We ran r2SCAN+rVV10 on KSnCl3 (R3c) and found that its distance to the next valence band is 0.61 eV.
We ran r2SCAN+rVV10 on KCaPmBr$_{6}$ (P$\bar{3}$1c, No. 163) and found that its distance to the next valence band is 0.00 eV.
When Ga2ThBr6 (Pnnm) is calculated with r2SCAN+rVV10, the distance to the next valence band is 0.46 eV.
When SrHfWO$_{6}$ (P$\bar{3}$1c, No. 163) is calculated with r²SCAN, the distance to the next valence band is 0.00 eV.
We ran r2SCAN+rVV10 on KNaY2Cl8 (P2/m) and found that its distance to the next valence band is 0.00 eV.
We ran r²SCAN on AgZn2F5 (Cmcm) and found that its distance to the next valence band is 0.00 eV.
When Tl3Nd2DyTe6 (C2/m) is calculated with r2SCAN+rVV10, the distance to the next valence band is 0.90 eV.
We ran r²SCAN on NaScP$_{2}$S$_{6}$ (Fdd2, No. 43) and found that its distance to the next valence band is 0.00 eV.